Calculated properties

F-43m BN(110) on Im-3m W(110) was studied in r2SCAN+rVV10 (remark: this method missed its lab check), where its electronic permittivity of the film along the normal equals 4.47.